Simulation summary

Compound; Symmetry; Method; Result
Ga1 Mn3 Ru1 Sb5; P6_3mc, No. 186; r2SCAN+rVV10; "unit cell volume (20 atoms) 452.2 Å³; volume per atom 22.61 Å³"
TiMo3Ru4; Cmmm; DFT (LDA); cell volume (Z = 2) 225.8 Å³
Ag1 I6 In2 Y1; R3, No. 146; DFT-PBEsol; "unit-cell volume (hexagonal axes) 1151 Å³; number of atoms in the cell 30; volume per atom 38.37 Å³"
Ba1 S3 Sn1; Cmcm, No. 63; DFT-HSE06; "volume of the unit cell 492.3 Å³; number of atoms in the cell 20"
Cd1 Pb1 Sr1; P6_3mc, No. 186; DFT-r2SCAN; "cell volume 182.8 Å³; number of atoms in the cell 6"
Fe2 Re1 Si2 Y1; Cmmm, No. 65; DFT-PBE; "volume of the unit cell (Z = 2) 179.7 Å³; volume per atom 14.98 Å³"
manganese(II) metasilicate clinopyroxene; -; vdW-DF2; "cell volume 499.2 Å³; number of atoms in the cell 40"
B2 Co2 Ga1; Immm, No. 71; DFT-r2SCAN; "volume of the conventional unit cell 191.0 Å³; number of atoms in the cell 20"
Se4 Sn1 Ta1; P2/m, No. 10; PBE+D3(BJ); "unit-cell volume 145.2 Å³; number of atoms in the cell 6"
Ta4SeS11; Pm; rev-vdW-DF2; "conventional cell volume 302.0 Å³; number of formula units Z 1; volume per atom 18.88 Å³"
Mg6 Sr1 Zn4; P-6m2, No. 187; HISS; "conventional cell volume (11 atoms) 239.6 Å³; volume per atom 21.78 Å³"
Mn6AgZnN2; P4/mmm; DFT (LDA); unit cell volume (10 atoms) 104.6 Å³
Cu1 Sc2 Tc1; Fm-3m, No. 225; DFT-r2SCAN; "volume of the unit cell 267.7 Å³; number of formula units Z 4"
Cu1 Pt5 W4; P4/mmm, No. 123; DFT-PBEsol; "cell volume V 147.3 Å³; number of atoms in the cell 10"
Al1 In1 P2; P-4m2, No. 115; PBE+D4; "conventional cell volume 90.71 Å³; number of formula units Z 1; volume per atom 22.68 Å³"
Cd3 La1 Lu1 Sc1; I4/mmm, No. 139; DFT-r2SCAN; "conventional cell volume 605.8 Å³; number of formula units Z 4; volume per atom 25.24 Å³"
Th7Ru3; P63mc; DFT-r2SCAN; "cell volume V 541.6 Å³; number of atoms in the cell 20"
As5 Ga3 In3 P1; Pmm2, No. 25; DFT-r2SCAN; "cell volume (12 atoms) 300.8 Å³; volume per atom 25.07 Å³"
ordered Mg0.5Hg0.5Se; P3m1, No. 156; DFT-r2SCAN; unit cell volume (4 atoms) 111.7 Å³
B2 N1 P1; P-4m2, No. 115; DFT-HSE06; "conventional cell volume (8 atoms) 68.05 Å³; volume per atom 8.506 Å³"
Ca1 Pt1 Sr1 Zn1; F-43m, No. 216; DFT-HSE06; "volume of the conventional unit cell 398.8 Å³; number of formula units Z 4"
Ba2CuS3; P-6; SevenNet-l3i5 (machine-learned potential); volume of the unit cell (Z = 1) 213.0 Å³
Os2 Re1 Si2 Y1; Cmmm, No. 65; DFT-PBE; unit-cell volume (Z = 2) 198.6 Å³
Al1 C1 Mn3; Pm-3m, No. 221; DFT-r2SCAN; "cell volume V 62.11 Å³; number of atoms in the cell 5"
Ag1 Cl6 In1 Mg1; P312, No. 149; optB86b-vdW; "volume of the unit cell 217.5 Å³; number of formula units Z 1; volume per atom 24.17 Å³"
Ni5 Pt3 Si4; I-42m, No. 121; optB88-vdW; volume of the conventional unit cell (Z = 2) 332.4 Å³
Co1 Rh1; P-6m2, No. 187; DFT-PBE; "unit cell volume 25.73 Å³; number of formula units Z 1"
Lu1 Na1 O2; R-3m, No. 166; PET-MAD-S 1.6 (machine-learned potential); "conventional cell volume (hexagonal axes) 155.4 Å³; number of formula units Z 3; volume per atom 12.95 Å³"
ordered Hf0.25Zr0.5Ti0.25O2; Imm2, No. 44; DFT-PBEsol; unit-cell volume (24 atoms) 289.1 Å³
Ho1 In1; Pm-3m, No. 221; DFT-r2SCAN; "cell volume (Z = 1) 51.60 Å³; volume per atom 25.80 Å³"
I6 Nb1 Rb2; Fm-3m, No. 225; BEEF-vdW; "unit cell volume 1613 Å³; number of formula units Z 4"
Ir1 Nb1 O7 Ta1; Pna2_1, No. 33; r2SCAN+rVV10; cell volume (40 atoms) 461.2 Å³